First-principles data

Compound; Symmetry; Functional; Result
hexagonal zinc sulfide (ZnS); P63mc, hexagonal; PET-OMAD-S (machine-learned potential); "volume of the unit cell (28 atoms) 538.2 Å³; volume per atom 19.22 Å³"
rutile hafnium oxide; -; SevenNet-l3i5 (machine-learned potential); volume of the unit cell (6 atoms) 76.34 Å³